{"compound": "MgAu5Ga", "space_group": "P4/mmm", "system": "(001) surface, ending in Ga over 2 Au and, on the other side, ending in 2 Au over MgAu", "method": "r2SCAN", "mean surface excess energy per unit area [J m-2]": 0.96, "directionally averaged mean tensile surface stress f [N/m]": 1.5}
{"compound": "Ba4 N4 Ti1", "space_group": "P-1", "system": "N_i", "method": "r2SCAN with HSE06 band edges", "zero-phonon energy for hole capture at a centre of charge -1 [eV]": 0.96, "structural relaxation energy after a defect of charge -1 captures a hole [eV]": 0.42, "⟨ħω⟩ (h⁺ capture, initial q = -1) [meV]": 65, "Huang–Rhys factor (lower bound) for hole capture in the -1 charge state": 6.4, "classical NMP hole-capture barrier (initial charge state -1) [eV]": 0.18, "emission maximum assuming radiative hole capture by a center of charge -1 [eV]": 0.54}
{"compound": "Ba2 Bi2 O5", "space_group": "P21/c", "system": "Ni_Bi, growth conditions giving the lowest defect formation energy", "method": "r2SCAN with HSE06 band edges", "charge-state 0 formation energy (EF at the VB maximum) [eV]": 1.48, "charge-state -1 formation energy (EF at the VB maximum) [eV]": 2.82, "charge-state -2 formation energy (EF at the VB maximum) [eV]": 5.39}
{"compound": "Cu1 In1 Sc2", "space_group": "P4/mmm", "method": "r2SCAN", "imaginary part of the dielectric constant due to interband transitions at 0.5 eV": 20, "imaginary part of the dielectric constant due to interband transitions at 0.75 eV": 11, "imaginary part of the dielectric constant due to interband transitions at 1 eV": 16, "imaginary part of the dielectric constant due to interband transitions at 1.25 eV": 18, "imaginary part of the dielectric constant due to interband transitions at 1.5 eV": 21, "imaginary part of the dielectric constant due to interband transitions at 2 eV": 17}
{"compound": "Cl6 K1 Ni1 Tl1", "space_group": "P-31c", "method": "r2SCAN+U+rVV10", "me* [m_0]": 1.90}
{"compound": "Mg1 O12 S3 Sn1", "space_group": "R3c", "method": "r2SCAN", "electron effective mass in the ab plane [m_0]": 0.52, "electron effective mass along c [m_0]": 0.54}
{"compound": "NbWMo2B4", "space_group": "Amm2", "method": "r2SCAN", "C44 [GPa]": 229, "C55 [GPa]": 209, "C66 [GPa]": 260}
{"compound": "antifluorite Rh2As", "method": "r2SCAN", "bulk modulus B0 [GPa]": 211}
{"compound": "Zr2TiPd4Sb4", "space_group": "I-42m", "method": "r2SCAN", "average partial charge on zirconium by Bader partitioning [e]": 1.68, "average partial charge on titanium by Bader partitioning [e]": 1.51, "average partial charge on palladium by Bader partitioning [e]": -1.00, "average partial charge on antimony by Bader partitioning [e]": -0.22}
{"compound": "Cu2HgSnSeS3", "space_group": "Cm", "system": "Cu vacancy, in the growth that favours it most", "method": "r2SCAN with HSE06 band edges", "charge-state 0 formation energy (EF at the VB maximum) [eV]": 0.81, "charge-state -1 formation energy (EF at the VB maximum) [eV]": 0.86}
{"compound": "AgS4", "space_group": "C2/m", "method": "r2SCAN+rVV10", "shear elastic modulus [GPa]": 13.6, "Young's modulus [GPa]": 35.4, "Poisson ratio": 0.30, "density ρ [g/cm3]": 3.33, "bulk modulus B [GPa]": 20.0, "universal elastic anisotropy index": 4.6}
{"compound": "B1 Ba1 Bi1 O4", "space_group": "Pnma", "method": "HSE06", "average volume per atom [Å³ per atom]": 15.7}
{"compound": "a-ZnSnO (atomic ratio Zn:Sn:O = 20:20:60)", "system": "Cu_i", "method": "HSE06", "remark": "this method failed its lab check; a learned potential made the glass", "site-to-site spread (1σ) of the (+3/+2) transition level above the valence band maximum [eV]": 0.18, "site-to-site spread (1σ) of the (+2/+1) transition level above the valence band maximum [eV]": 0.23}
{"compound": "Si5 U3", "space_group": "P-62m", "system": "without spin polarization", "method": "r2SCAN", "density ρ [g/cm3]": 9.90, "cohesive energy [eV atom⁻¹]": 5.18, "D(EF) [per eV per atom]": 1.822, "measured": "Si5 U3 (hexagonal, P6/mmm): density = 9.25 g/cm³"}
{"compound": "C1 N4 Zr5", "space_group": "R-3m", "system": "(0001) surface, top layer a half layer of Zr, then N, Zr, N and Zr", "method": "r2SCAN", "tensile surface stress τ averaged over in-plane directions [N/m]": 0.7}
{"compound": "mascagnite ((NH4)2SO4)", "method": "r2SCAN+rVV10 shifted to the HSE06 gap", "n∞": 1.54, "electronic dielectric constant": 2.37, "index of refraction at 589 nm": 1.55, "double refraction at long wavelengths": 0.009, "birefringence Δn at 589 nm": 0.010, "Abbe coefficient": 86, "measured": "refractive index = 1.523 (mascagnite, at 589 nm, anisotropic crystal)"}
{"compound": "Bi1 Mg5", "space_group": "Cmmm", "method": "r2SCAN", "shortest Mg–Mg distance [Å]": 3.13, "distance between the nearest magnesium and bismuth atoms [Å]": 3.17}
{"compound": "O3 Ti1 Zn1", "space_group": "R-3c", "system": "gap: G0W0", "method": "the Bethe-Salpeter equation (on r2SCAN's bands)", "Bethe-Salpeter binding energy Eb of the first singlet exciton [eV]": 0.394, "energy of the first bright exciton relative to the lowest singlet exciton [meV]": 125, "energy spacing from the lowest singlet exciton (S1) to the first nondark one [meV]": 125, "exciton singlet–triplet splitting [meV]": 24.1}
{"compound": "Fe13 Ge3", "space_group": "Pm-3m", "system": "(100) surface", "method": "r2SCAN", "surface energy per unit area [J m-2]": 1.86}
{"compound": "B6 O13 Zn4", "space_group": "I-43m", "system": "ion: Cu, by: interstitial, directions: 1", "method": "HSE06 (on a learned potential's structures, which DFT didn't relax again where its forces were small, with any size correction from that potential's own relaxations, and in HSE06's lattice)", "HSE06 diffusion barrier for interstitial copper along the most favourable path [eV]": 1.70}
{"compound": "Cu1 Hg1 In1 S3", "space_group": "P1", "method": "HSE06", "theoretical energy gap [eV]": 0.71}
{"compound": "Ag1 Br6 K2 Ni1", "space_group": "I4/m", "method": "r2SCAN+U+rVV10", "n(Br 4p) per atom summed over filled states": 5.6, "band center ε_4p − EF of occupied Br states [eV]": -2.01}
{"compound": "Mn1 Ru1 Si2 Y1", "space_group": "I-4m2", "system": "(001) surface, top layer Y, then Si and, on the other side, top layer Si, then MnRu", "method": "r2SCAN", "mean surface excess energy per unit area [J m-2]": 1.88, "directionally averaged mean tensile surface stress f [N/m]": 0.1}
{"compound": "B2 P1 Ru5 Ta2", "space_group": "P4/mbm", "method": "r2SCAN", "L* value": 77, "a* coordinate in CIELAB color space": 0.00, "b* (CIELAB color)": 0.00, "C* (CIELAB color)": 0.00}
{"compound": "Cu6 O8 Ta1", "space_group": "I422", "method": "r2SCAN", "theoretical energy gap [eV]": 0.00}
{"compound": "Al3 Ni1 Pt2", "space_group": "P-4m2", "system": "P = 8 GPa", "method": "r2SCAN", "a [Å]": 3.995, "lattice constant c [Å]": 5.891, "density ρ [g/cm3]": 9.355, "mean NN distance [Å]": 2.481, "shortest Ni nearest-neighbour distance [Å]": 2.486, "longest Ni–neighbour distance in the first coordination sphere [Å]": 2.486}
{"compound": "Cu2 P4 Sr1", "space_group": "I4/mmm", "method": "r2SCAN", "mean density of states in a window of roughly ±0.2 eV centred on EF [states/eV per atom]": 0.291}
{"compound": "Hf3 N1", "space_group": "R-3c", "system": "(10-10) surface, 8.0 Å thick", "method": "r2SCAN", "mean NN distance [Å]": 2.145, "separation of the film's two opposite outermost atomic planes [Å]": 6.399, "shortest interatomic contact [Å]": 2.021}
{"compound": "Al1 Ga2 Ru3", "space_group": "Cmmm", "method": "r2SCAN", "bulk modulus B0 [GPa]": 226}
{"compound": "Ca4 O10 Ti3", "space_group": "P21/c", "system": "(100) surface", "method": "r2SCAN", "surface ionization potential [eV]": 4.58}
{"compound": "Ce1 La3 S8 Tl4", "space_group": "R-3m", "method": "r2SCAN+rVV10", "me* (DOS) [m_0]": 5.3, "effective density of states at the conduction band edge at 300 K [cm^-3]": 3e+20, "energy distance to the next-lowest conduction band with the same spin orientation [eV]": 0.01, "separation between Ec↑ and Ec↓ [eV]": 0.31, "valence-band density-of-states effective mass [m_0]": 16, "valence-band effective DOS at 300 K [cm^-3]": 1.5e+21}
{"compound": "Hg3Cd3P2Cl6", "space_group": "P-3m1", "method": "r2SCAN+rVV10", "convex hull distance ΔE_hull [meV per atom]": 20, "cohesive energy [eV atom⁻¹]": 2.41, "density ρ [g/cm3]": 5.54, "E_form (SOC) [eV atom⁻¹]": -0.904}